Simulation summary

1. Sr₃Co₂O₅Cl₂ in Imm2, No. 44: r2SCAN+U and HSE06 ion-clamped dielectric constant 4.65, lattice contribution to the static dielectric constant 15.3, refractive index 2.16, n_max − n_min 0.298, R (below E_g) 0.134, electronic contribution to the polarizability 24.1 Å³ per formula unit
2. CaAl₂Se₂S₂ in Cccm, No. 66: r2SCAN meta-GGA ion-clamped dielectric constant 4.89, lattice contribution to the static dielectric constant 5.46, refractive index 2.21, n_max − n_min 0.175, R (below E_g) 0.142, electronic contribution to the polarizability 22.4 Å³ per formula unit